Within r²SCAN+U, spinel Cu2GeO4 (I41/amd) is found to have a density of 5.88 g/cm³ and an energy above competing phases of 16 meV/atom.
amorphous Si15Ge12Se73 was studied in r²SCAN+rVV10 (remark: a learned potential made the glass), where its density equals 3.83 g/cm³.